DFT results

AlCo4U4Ge [P-4], element: H by r2SCAN => mean binding energy of H in the voids 0.17 eV, swelling on filling with H 11.0 %, H atoms taken up per formula unit 4, energy above rivals once filled with H 200 meV per atom, volume that each H atom adds 4.8 Å³